First-principles data

monoclinic (VO)2(SeO3)3 (space group P2_1/c, #14) was studied in r²SCAN, where its formation energy equals -1.49 eV per atom.

Within r²SCAN, triclinic K8SrCdW4ReO20(AsO4) (space group P1, #1) is found to have a formation energy of -2.24 eV per atom.

triclinic TlCdCo2Cl8 (space group P-1, #2) was studied in r²SCAN+U+rVV10, where its formation energy equals -0.99 eV per atom.

Within r²SCAN, triclinic Ba3Si2B6O16 (space group P-1, #2) is found to have a formation energy of -2.97 eV per atom.

Within GGA-PBEsol, cubic ScCu4Zn (space group F-43m, #216) is found to have a formation energy of -0.23 eV per atom.

tetragonal PbAcO2Br (space group I4mm, #107) was studied in r²SCAN+rVV10, where its formation energy equals -2.50 eV per atom.

Within optB86b-vdW, rhombohedral Li2ReBr6 (space group R-3, #148) (remark: not the ground state; doubtful: it includes the strain energy of another functional's geometry) is found to have a formation energy of -1.12 eV per atom.

BeSi3B21As3 (space group P1) was studied in r²SCAN+rVV10, where its formation energy equals 0.02 eV per atom.

Mg5Au (space group Cmmm) was studied in r²SCAN, where its formation energy equals -0.21 eV per atom.

Within r²SCAN, orthorhombic FeRu2 (space group Cmcm, #63) is found to have a formation energy of 0.05 eV per atom.

Within r²SCAN, La3PdGa3 (space group C2/m) is found to have a formation energy of -0.75 eV per atom.

Cs2TlMnCl6 (space group Fm-3m) was studied in r²SCAN+rVV10, where its formation energy equals -1.82 eV per atom.